Computed values

With GGA-PBEsol, we obtain for Hg₂BeSTe₂ (I4̄m2) a unit cell volume (12 atoms) of 325.2 Å³ and a volume per atom of 27.10 Å³.
With r²SCAN+rVV10, we obtain for Sr₅Al₂Bi₆ (Pbam) a unit cell volume of 894.7 Å³ and a number of formula units Z of 2.
Calculations on CuIn3Sb2S2 (P-4m2) with r²SCAN yield a unit cell volume (8 atoms) of 221.4 Å³.
With GGA-PBEsol, we obtain for InAlSb₂ (P3m1) a unit cell volume of 127.4 Å³, a number of atoms in the cell of 4 and a volume per atom of 31.85 Å³.
With r²SCAN, we obtain for RbNi(CN)₂Cl (I4/mmm) a unit cell volume of 545.2 Å³ and a number of formula units Z of 4.
Calculations on CsPt₂Sn (R3̄m) with GGA-PBE yield a unit cell volume (hexagonal axes, Z = 3) of 374.3 Å³ and a volume per atom of 31.19 Å³.
With r²SCAN, we obtain for LiSr₂AlSi₂ (Pnma) a unit cell volume (Z = 4) of 565.2 Å³.
Calculations on GeSiO₄ (I4̄) with GGA-PBEsol yield a unit cell volume of 183.8 Å³ and a number of atoms in the cell of 12.
With MS1, we obtain for MnZnO2 (P-4m2) a unit cell volume of 51.00 Å³ and a number of formula units Z of 1.
Calculations on Hf2Rh (Fd-3m) with r²SCAN yield a unit cell volume of 1863 Å³ and a number of atoms in the cell of 96.
Calculations on Ni₇GeO₁₆ (P3̄m1) with r²SCAN+U+rVV10 yield a unit cell volume (Z = 1) of 234.5 Å³.
Calculations on Li₃Au₃Sn₂ (P4̄m2) with r²SCAN yield a unit cell volume of 141.7 Å³ and a number of atoms in the cell of 8.
Calculations on BaCd₂P₂ (P3̄m1) with GGA-PBEsol yield a unit cell volume (Z = 1) of 123.4 Å³.
With r²SCAN, we obtain for Sc₅SiTe₅ (C2/m) a unit cell volume (Z = 2) of 583.7 Å³.
With GGA-PBEsol, we obtain for InGa3P2Sb2 (I-4m2) a unit cell volume of 818.2 Å³, a number of formula units Z of 4 and a volume per atom of 25.57 Å³.
With r²SCAN, we obtain for CuGa₆AsS₅ (P31m) a unit cell volume (Z = 1) of 289.9 Å³.
Calculations on BaHgGeSe4 (I-4) with GGA-PBE yield a unit cell volume of 435.8 Å³, a number of atoms in the cell of 14 and a volume per atom of 31.13 Å³.
Calculations on germanium(IV) oxide (I4/mmm) with GGA-PBEsol yield a unit cell volume of 513.3 Å³, a number of atoms in the cell of 24 and a volume per atom of 21.39 Å³.
Calculations on BaSr₂Zr₂Nb₂O₁₂ (R3m) with SevenNet-l3i5 (machine-learned potential) yield a unit cell volume (hexagonal axes, Z = 3) of 841.8 Å³ and a volume per atom of 14.77 Å³.
Calculations on SnSi₇ (Amm2) with GFN1-xTB (tight binding) yield a unit cell volume (16 atoms) of 367.5 Å³ and a volume per atom of 22.97 Å³.
Calculations on YSn₃N₄ (P6₃/mmc) with r²SCAN yield a unit cell volume of 232.8 Å³, a number of atoms in the cell of 16 and a volume per atom of 14.55 Å³.
With r²SCAN+U, we obtain for NiSc₂B₄O₁₀ (P2₁/c) a unit cell volume of 282.2 Å³ and a number of formula units Z of 2.
With r²SCAN, we obtain for spinel nickel cobalt sulphide a unit cell volume (Z = 8) of 804.2 Å³.
Calculations on Ti₄Rh₄Pt₅ (I4/m) with r²SCAN yield a unit cell volume (Z = 2) of 385.6 Å³ and a volume per atom of 14.83 Å³.